DFT results

We ran r²SCAN on LaNi2Ir (space group No. 166) and found that its N(EF) with SOC is 0.44 per eV per atom and its atomisation energy per atom including spin-orbit effects is 5.26 eV atom⁻¹. When Pd6Pt2Au3 (space group No. 2) is calculated with r²SCAN, the N(EF) with SOC is 1.29 per eV per atom. We ran r²SCAN on La2IrAgGa (space group No. 11) and found that its N(EF) with SOC is 0.70 per eV per atom. When YRh4Bi (space group No. 216) is calculated with r²SCAN, the N(EF) with SOC is 0.56 per eV per atom.